Calculated properties

Within r²SCAN, RbAlH2 (Pnma) is found to have a principal EFG component V_zz at the Rb site of 2.53 ×10²¹ V/m², an asymmetry parameter of the electric field gradient at Rb of 0.04, a magnitude of C_Q(Rb) of 8.18 MHz, a highest ν_NQR(Rb) of 4.09 MHz, a principal EFG component V_zz at the Al site of 2.16 ×10²¹ V/m² and an asymmetry parameter of the electric field gradient at Al of 0.49.

Sr2CuZnGa2 (Ibam) was studied in r²SCAN, where its principal EFG component V_zz at the Ga site equals 1.23 ×10²¹ V/m², its asymmetry parameter of the electric field gradient at Ga equals 0.07, its magnitude of C_Q(Ga) equals 5.07 MHz and its highest ν_NQR(Ga) equals 2.54 MHz.

Ti3Zn2 (I4/mmm) was studied in r²SCAN, where its principal EFG component V_zz at the Zn site equals -3.29 ×10²¹ V/m², its asymmetry parameter of the electric field gradient at Zn equals 0.00, its magnitude of C_Q(Zn) equals 9.69 MHz and its highest ν_NQR(Zn) equals 2.91 MHz.

KLiRuF6 (P312) was studied in r²SCAN, where its principal EFG component V_zz at the K site equals -2.03 ×10²¹ V/m², its asymmetry parameter of the electric field gradient at K equals 0.00, its magnitude of C_Q(K) equals 2.95 MHz, its highest ν_NQR(K) equals 1.48 MHz, its principal EFG component V_zz at the Li site equals 0.00 ×10²¹ V/m² and its principal EFG component V_zz at the Ru site equals -25.3 ×10²¹ V/m².

C10H12Br4CoN2 (P-1) was studied in r2SCAN+rVV10, where its principal EFG component V_zz at the Co site equals -0.75 ×10²¹ V/m², its asymmetry parameter of the electric field gradient at Co equals 0.60, its magnitude of C_Q(Co) equals 7.61 MHz and its highest ν_NQR(Co) equals 1.57 MHz.

BaFe4B4 (P42/n) was studied in r²SCAN, where its principal EFG component V_zz at the B site equals 1.18 ×10²¹ V/m², its asymmetry parameter of the electric field gradient at B equals 0.55, its magnitude of C_Q(B) equals 1.16 MHz and its highest ν_NQR(B) equals 0.610 MHz.

CaMgIr2Ga2 (P-3m1) was studied in r²SCAN, where its principal EFG component V_zz at the Ca site equals -1.19 ×10²¹ V/m², its asymmetry parameter of the electric field gradient at Ca equals 0.00, its magnitude of C_Q(Ca) equals 1.18 MHz, its highest ν_NQR(Ca) equals 0.252 MHz, its principal EFG component V_zz at the Mg site equals 1.66 ×10²¹ V/m² and its asymmetry parameter of the electric field gradient at Mg equals 0.00.

Within r²SCAN, VCrPt6 (P-6m2) is found to have a principal EFG component V_zz at the V site of -0.72 ×10²¹ V/m², an asymmetry parameter of the electric field gradient at V of 0.00, a magnitude of C_Q(V) of 0.903 MHz, a highest ν_NQR(V) of 0.193 MHz, a principal EFG component V_zz at the Cr site of -0.85 ×10²¹ V/m² and an asymmetry parameter of the electric field gradient at Cr of 0.00.

NaAuI2 (R-3m) was studied in r2SCAN+rVV10, where its principal EFG component V_zz at the Na site equals -0.066 ×10²¹ V/m², its asymmetry parameter of the electric field gradient at Na equals 0.00, its magnitude of C_Q(Na) equals 0.166 MHz, its highest ν_NQR(Na) equals 0.083 MHz, its principal EFG component V_zz at the I site equals 48.9 ×10²¹ V/m² and its asymmetry parameter of the electric field gradient at I equals 0.00.

VIr2Zn2 (Cmmm) was studied in r²SCAN, where its principal EFG component V_zz at the V site equals 0.96 ×10²¹ V/m², its asymmetry parameter of the electric field gradient at V equals 0.46, its magnitude of C_Q(V) equals 1.21 MHz, its highest ν_NQR(V) equals 0.253 MHz, its principal EFG component V_zz at the Zn site equals 1.27 ×10²¹ V/m² and its asymmetry parameter of the electric field gradient at Zn equals 0.61.

Within r²SCAN, LiRh(SO4)2 (C2/m) is found to have a principal EFG component V_zz at the S site of -2.76 ×10²¹ V/m², an asymmetry parameter of the electric field gradient at S of 0.23, a magnitude of C_Q(S) of 4.64 MHz and a highest ν_NQR(S) of 2.34 MHz.

Within r2SCAN+U+rVV10, W2OF8 (P2/c) is found to have a principal EFG component V_zz at the O site of 2.26 ×10²¹ V/m², an asymmetry parameter of the electric field gradient at O of 0.77, a magnitude of C_Q(O) of 1.40 MHz and a highest ν_NQR(O) of 0.385 MHz.

Within r²SCAN, HfTiMnRh (P4mm) is found to have a principal EFG component V_zz at the Rh site of -4.28 ×10²¹ V/m² and an asymmetry parameter of the electric field gradient at Rh of 0.00.

Within r2SCAN+U, Na4LiCoF8 (Cmmm) is found to have a principal EFG component V_zz at the Na site of -0.90 ×10²¹ V/m², an asymmetry parameter of the electric field gradient at Na of 0.70, a magnitude of C_Q(Na) of 2.27 MHz, a highest ν_NQR(Na) of 1.22 MHz, a principal EFG component V_zz at the Li site of -0.24 ×10²¹ V/m² and an asymmetry parameter of the electric field gradient at Li of 0.46.

RbAgSnCl6 (P-31c) was studied in r2SCAN+rVV10, where its principal EFG component V_zz at the Rb site equals -1.89 ×10²¹ V/m², its asymmetry parameter of the electric field gradient at Rb equals 0.00, its magnitude of C_Q(Rb) equals 6.11 MHz, its highest ν_NQR(Rb) equals 3.06 MHz, its principal EFG component V_zz at the Ag site equals 2.27 ×10²¹ V/m² and its asymmetry parameter of the electric field gradient at Ag equals 0.00.

Within r²SCAN, CaAuIn4 (Pmma) is found to have a principal EFG component V_zz at the Ca site of 1.23 ×10²¹ V/m², an asymmetry parameter of the electric field gradient at Ca of 0.92, a magnitude of C_Q(Ca) of 1.21 MHz and a highest ν_NQR(Ca) of 0.237 MHz.

Hf4InGaP2 (P-6m2) was studied in r²SCAN, where its principal EFG component V_zz at the In site equals -21.9 ×10²¹ V/m², its asymmetry parameter of the electric field gradient at In equals 0.00, its magnitude of C_Q(In) equals 408 MHz, its highest ν_NQR(In) equals 68.0 MHz, its principal EFG component V_zz at the Ga site equals -12.9 ×10²¹ V/m² and its asymmetry parameter of the electric field gradient at Ga equals 0.00.

YRuIn3 (Pm-3m) was studied in r²SCAN, where its principal EFG component V_zz at the Y site equals 7.26 ×10²¹ V/m², its asymmetry parameter of the electric field gradient at Y equals 0.00, its principal EFG component V_zz at the Ru site equals 2.09 ×10²¹ V/m², its asymmetry parameter of the electric field gradient at Ru equals 0.00, its magnitude of C_Q(Ru) equals 23.2 MHz and its highest ν_NQR(Ru) equals 6.97 MHz.

Within r²SCAN, Pt2FeAl (Pmmm) is found to have a principal EFG component V_zz at the Fe site of -4.69 ×10²¹ V/m², an asymmetry parameter of the electric field gradient at Fe of 0.26, a principal EFG component V_zz at the Al site of 0.66 ×10²¹ V/m², an asymmetry parameter of the electric field gradient at Al of 0.06, a magnitude of C_Q(Al) of 2.33 MHz and a highest ν_NQR(Al) of 0.699 MHz.

murdochite-type Ni6MnO8 was studied in r2SCAN+U, where its principal EFG component V_zz at the Ni site equals -0.71 ×10²¹ V/m², its asymmetry parameter of the electric field gradient at Ni equals 0.53, its magnitude of C_Q(Ni) equals 2.78 MHz, its highest ν_NQR(Ni) equals 1.46 MHz, its principal EFG component V_zz at the Mn site equals 0.076 ×10²¹ V/m² and its asymmetry parameter of the electric field gradient at Mn equals 0.00.

PbFeO4 (P2/c) was studied in r2SCAN+U, where its principal EFG component V_zz at the Pb site equals 17.2 ×10²¹ V/m², its asymmetry parameter of the electric field gradient at Pb equals 0.73, its principal EFG component V_zz at the Fe site equals 2.35 ×10²¹ V/m² and its asymmetry parameter of the electric field gradient at Fe equals 0.55.

C18H14Br4N2O6 (P-1) was studied in r2SCAN+rVV10, where its principal EFG component V_zz at the N site equals -2.52 ×10²¹ V/m², its asymmetry parameter of the electric field gradient at N equals 0.58, its magnitude of C_Q(N) equals 1.25 MHz and its highest ν_NQR(N) equals 1.12 MHz.

KFeF3 (Cmmm) was studied in r2SCAN+U, where its principal EFG component V_zz at the K site equals -0.52 ×10²¹ V/m², its asymmetry parameter of the electric field gradient at K equals 0.05, its magnitude of C_Q(K) equals 0.763 MHz, its highest ν_NQR(K) equals 0.382 MHz, its principal EFG component V_zz at the Fe site equals 20.7 ×10²¹ V/m² and its asymmetry parameter of the electric field gradient at Fe equals 0.04.

Ba3ScGa2O8 (C2/m) was studied in r²SCAN, where its principal EFG component V_zz at the Sc site equals 2.53 ×10²¹ V/m², its asymmetry parameter of the electric field gradient at Sc equals 0.82, its magnitude of C_Q(Sc) equals 13.4 MHz, its highest ν_NQR(Sc) equals 2.67 MHz, its principal EFG component V_zz at the Ga site equals -2.27 ×10²¹ V/m² and its asymmetry parameter of the electric field gradient at Ga equals 0.07.